First-principles data

r2SCAN+rVV10 predicts that Zr0.65Ti0.22Bi0.13O1.94 glass (remark: a learned potential made the glass) has a vibrational entropy at 300 K of 2.35 k_B per atom and a phonon zero-point energy of 67.3 meV/atom.

r2SCAN+rVV10 predicts that Se0.65Ge0.23In0.12 glass (remark: a learned potential made the glass) has a vibrational entropy at 300 K of 4.86 k_B per atom and a phonon zero-point energy of 27.3 meV/atom.

r2SCAN meta-GGA gives non-crystalline Fe0.69Si0.16Ta0.1P0.05 (remark: a learned potential made the glass) a vibrational entropy at 300 K of 3.42 k_B per atom and a phonon zero-point energy of 39.9 meV/atom.

r2SCAN+rVV10 predicts that amorphous Si93Al7 oxynitride with 48% N (remark: a learned potential made the glass) has a vibrational entropy at 300 K of 1.41 k_B per atom and a phonon zero-point energy of 107 meV/atom.

r2SCAN+rVV10 predicts that hafnium scandium zirconium oxynitride glass (Hf0.64Sc0.28Zr0.08O1.307N0.369) (remark: a learned potential made the glass) has a vibrational entropy at 300 K of 2.39 k_B per atom and a phonon zero-point energy of 67.6 meV/atom.

r2SCAN+rVV10 predicts that Si0.5Li0.23Al0.15Sr0.12O1.46 glass (remark: a learned potential made the glass) has a vibrational entropy at 300 K of 1.91 k_B per atom and a phonon zero-point energy of 92.0 meV/atom.

r2SCAN+rVV10 predicts that amorphous Hf76Zr17Y7 oxynitride with 47% N (remark: a learned potential made the glass) has a vibrational entropy at 300 K of 2.47 k_B per atom and a phonon zero-point energy of 67.2 meV/atom.

r2SCAN meta-GGA gives non-crystalline Zr-Cu (20 at.% Cu, balance Zr) (remark: a learned potential made the glass) a vibrational entropy at 300 K of 4.73 k_B per atom and a phonon zero-point energy of 24.6 meV/atom.

r2SCAN+rVV10 gives Zr0.5Bi0.3Pb0.2O1.65 glass (remark: a learned potential made the glass) a vibrational entropy at 300 K of 2.98 k_B per atom and a phonon zero-point energy of 57.1 meV/atom.

r2SCAN meta-GGA predicts that amorphous Co45Fe28B22Sc5 (remark: a learned potential made the glass) has a vibrational entropy at 300 K of 2.97 k_B per atom and a phonon zero-point energy of 49.7 meV/atom.

r2SCAN+rVV10 predicts that amorphous 64.6TiO2·31.2HfO2·4.2Ta2O5 (remark: a learned potential made the glass) has a vibrational entropy at 300 K of 2.20 k_B per atom and a phonon zero-point energy of 72.6 meV/atom.

r2SCAN+rVV10 gives Si0.7Al0.15Sr0.15O1.78 glass (remark: a learned potential made the glass) a vibrational entropy at 300 K of 1.90 k_B per atom and a phonon zero-point energy of 96.6 meV/atom.

r2SCAN+rVV10 predicts that Se0.35As0.33Ge0.32 glass (remark: a learned potential made the glass) has a vibrational entropy at 300 K of 4.64 k_B per atom and a phonon zero-point energy of 28.1 meV/atom.

r2SCAN+rVV10 gives Se0.5Sb0.33As0.17 glass (remark: a learned potential made the glass) a vibrational entropy at 300 K of 5.32 k_B per atom and a phonon zero-point energy of 22.8 meV/atom.

r2SCAN meta-GGA predicts that amorphous Ni70Si30 (remark: a learned potential made the glass) has a vibrational entropy at 300 K of 3.25 k_B per atom and a phonon zero-point energy of 43.0 meV/atom.

r2SCAN meta-GGA gives non-crystalline Ni0.59Ti0.25Nb0.09Zr0.07 (remark: a learned potential made the glass) a vibrational entropy at 300 K of 3.84 k_B per atom and a phonon zero-point energy of 33.5 meV/atom.

r2SCAN+rVV10 predicts that amorphous Si39Zr31Ta30 oxide (remark: a learned potential made the glass) has a vibrational entropy at 300 K of 2.14 k_B per atom and a phonon zero-point energy of 82.8 meV/atom.

r2SCAN+rVV10 predicts that amorphous Al79Zr21 oxide (remark: a learned potential made the glass) has a vibrational entropy at 300 K of 1.73 k_B per atom and a phonon zero-point energy of 85.6 meV/atom.

r2SCAN+rVV10 predicts that Si-N glass (14 at.% N, balance Si, 2.564 g/cm3) (remark: a learned potential made the glass) has a vibrational entropy at 300 K of 2.19 k_B per atom and a phonon zero-point energy of 70.1 meV/atom.

r2SCAN+rVV10 predicts that silicon aluminum boron oxynitride glass (Si0.56Al0.24B0.2O0.729N0.701) (remark: a learned potential made the glass) has a vibrational entropy at 300 K of 1.41 k_B per atom and a phonon zero-point energy of 110 meV/atom.

r2SCAN+rVV10 gives O-Li-Ta glass (20 at.% Li and 20 at.% Ta, balance O) (remark: a learned potential made the glass) a vibrational entropy at 300 K of 2.32 k_B per atom and a phonon zero-point energy of 71.8 meV/atom.

r2SCAN+rVV10 predicts that Ta0.5Ti0.3Pb0.2O2.05 glass (remark: a learned potential made the glass) has a vibrational entropy at 300 K of 2.61 k_B per atom and a phonon zero-point energy of 67.9 meV/atom.

r2SCAN+rVV10 gives Zn0.4B0.24Ge0.18Si0.18O1.48 glass (remark: a learned potential made the glass) a vibrational entropy at 300 K of 2.14 k_B per atom and a phonon zero-point energy of 90.0 meV/atom.

r2SCAN+rVV10 predicts that amorphous Pb19Al15La15Te51 oxide (remark: a learned potential made the glass) has a vibrational entropy at 300 K of 3.04 k_B per atom and a phonon zero-point energy of 60.4 meV/atom.